DFT results

calcite-type VBO3 (R-3c, rhombohedral), start: r²SCAN | G₀W₀@r2SCAN | spin splitting of the conduction band edge (r2SCAN+G0W0) 1.33 eV | VBM spin splitting from G0W0 with an r2SCAN starting point 2.98 eV